Computed values

Crystal & Space group & Case & Functional & Electron band mass [m0] \\
\hline
triclinic C13H15FO2 & P-1 & - & r2SCAN+rVV10 & 12.00 \\
C19H15FeNO3 & P-1 & - & r2SCAN+rVV10 & 33.00 \\
6H-cesium cadmium trichloride & - & - & r2SCAN+rVV10 & 0.42 \\
CdTa2O6 & C2/m & - & vdW-DF-C09 & 0.86 \\
Rb2Cd2Te2Se & C2/m & - & r2SCAN+rVV10 & 0.27 \\
tetragonal LaPaSi2O8 & I-4m2 & - & DFT (r2SCAN) & 19.00 \\
Cs2Ga6Ge3Te14 & P-3m1 & - & r2SCAN+rVV10 & 0.25 \\
monoclinic Ba2MgF6 & P2_1/c & - & DFT (r2SCAN) & 0.54 \\
cubic Rb3RhH6 & Fm-3m & - & DFT-PBEsol & 0.53 \\
MgAl2Se4 & Ima2 & C2 order & DFT-PBEsol & 0.20 \\
hexagonal LuNbN2 & P6_3/mmc & - & DFT (r2SCAN) & 0.37 \\
monoclinic AgBr5 & P2_1/m & - & r2SCAN+rVV10 & 1.70 \\